First-principles data

amorphous Sc₀.₉Sr₀.₁O₁.₄₅/GaN stack by dielectric-dependent PBE0 (remark: a learned potential made the glass) => theoretical Eg (insulator) 5.912 eV
amorphous Y₀.₆Ho₀.₄O₁.₅/4H-SiC stack by dielectric-dependent PBE0 (remark: a learned potential made the glass; 4f levels left out) => theoretical Eg (insulator) 5.600 eV
amorphous La₀.₇Si₀.₃O₁.₂N₀.₃/GaN stack by dielectric-dependent PBE0 (remark: a learned potential made the glass) => theoretical Eg (insulator) 4.656 eV